Compound  Space group  Theory  Average unscreened plasma frequency [eV]
Ta₂Ti₂Sr₃KO₁₂  P4̄m2, tetragonal  r²SCAN, from the Fermi surface  2.60